DFT results

Formula & Symmetry & Case & expt. & Method & Remark & Mean electron mass [electron masses] \\
\hline
Tl$_{2}$NiO$_{4}$ & Ima2, orthorhombic & - & - & r2SCAN+U & - & 0.14 \\
CaLa$_{2}$HfO$_{6}$ & P2$_{1}$/c, monoclinic & - & - & DFT (PBEsol) & - & 1.97 \\
HgCd$_{2}$Se$_{2}$S & Cmc2$_{1}$, orthorhombic & - & - & r2SCAN+rVV10 & - & 0.08 \\
Ca$_{2}$Ag$_{3}$Cl$_{8}$ & C2/m, monoclinic & - & - & r2SCAN+rVV10 & - & 4.90 \\
double perovskite strontium yttrium tantalate & - & P = 8 GPa & - & r2SCAN meta-GGA & - & 0.77 \\
CdZnSSe & R3m & +2.25% shear strain between [1-100] and [0001] & - & r2SCAN meta-GGA & - & 0.14 \\
CsScNpSe$_{5}$ & Cmcm, orthorhombic & - & - & r2SCAN+rVV10 & - & 11.00 \\
InTe (indium monotelluride) & R-3m, rhombohedral & - & InTe (tetragonal, I4/mcm): electron mass 0.09 m_e & r2SCAN+D4+SOC & doubtful & 0.27 \\